Computed values

* Rh5Pt [Cmmm, no. 65]: hybrid DFT (HSE06) volume of the unit cell 165.1 Å³, number of atoms in the cell 12, volume per atom 13.76 Å³
* Sn2Nb2O7 [C2/m, no. 12]: DFT (PBEsol) conventional cell volume 305.5 Å³, number of atoms in the cell 22, volume per atom 13.89 Å³
* K6Pr4Te5 [P-3m1]: DFT (r2SCAN) conventional cell volume (15 atoms) 718.8 Å³
* LuCo3O6 [Pnma, no. 62]: DFT (r2SCAN) unit cell volume (80 atoms) 748.8 Å³, volume per atom 9.360 Å³
* HfRu2B2 [I4/mmm, no. 139]: BEEF-vdW cell volume V (Z = 2) 121.7 Å³
* Sr7AgZr8(BO3)16 [P-1, no. 2]: r2SCAN0 unit cell volume (Z = 1) 953.6 Å³
* MgZrIrRh [P-42m, no. 111]: MACE-MPA-0 (machine-learned potential) unit cell volume (Z = 4) 264.3 Å³
* Zr2GeN [P63/mmc, no. 194]: PET-OMat-S (machine-learned potential) unit-cell volume (Z = 2) 127.8 Å³
* PtPdGe2 [P21, no. 4]: DFT (PBE) unit-cell volume (8 atoms) 133.3 Å³
* Ba2InGaO5 [Ima2]: rMS-RPBEl unit cell volume 584.5 Å³, number of atoms in the cell 36
* FrNdZnPo3 [Cmcm, no. 63]: r2SCAN+rVV10 unit cell volume (24 atoms) 958.6 Å³
* Mn3Ni4Cu2Al3 [Immm, no. 71]: DFT (r2SCAN) cell volume 294.5 Å³, number of formula units Z 2
* Sc5BN6 [P3m1, no. 156]: DFT (PBEsol) unit cell volume 155.1 Å³, number of atoms in the cell 12
* ScGa3O6 [Cm, no. 8]: MACE-MPA-0+D3(BJ) (machine-learned potential) unit cell volume (20 atoms) 226.5 Å³, volume per atom 11.32 Å³
* MgAuCuGa [F-43m]: HSE12s volume of the unit cell (16 atoms) 252.3 Å³
* Sc3Au2Al3Zn [Cm, no. 8]: r2SCAN+SOC conventional cell volume (18 atoms) 323.5 Å³
* Sn12Ge11TeO48 [P2/m]: B3LYP volume of the conventional unit cell 801.4 Å³, number of atoms in the cell 72
* LaEuO2I2 [P4mm, no. 99]: DFT (r2SCAN) cell volume V (Z = 1) 160.6 Å³
* LiAg3 [I4/mmm]: DFT (r2SCAN) unit cell volume (8 atoms) 132.6 Å³
* SrAlGeH [P3m1]: DFT (PBEsol) volume of the conventional unit cell (Z = 1) 75.06 Å³
* MoReO6 [P4/nmm, no. 129]: r2SCAN+U unit cell volume 215.8 Å³, number of formula units Z 2
* LuPdIn [P-62m, no. 189]: DFT (r2SCAN) unit cell volume 186.5 Å³, number of atoms in the cell 9
* La3Sn [Pm-3m, no. 221]: DFT (PBE) volume of the conventional unit cell (Z = 1) 128.4 Å³
* nickel monoaluminide [P-6m2, no. 187]: EAM (force field) (remark: doubtful: it relaxed to a cell whose proportions differ from the given one's by over 8%) unit-cell volume 27.31 Å³, number of formula units Z 1, volume per atom 13.65 Å³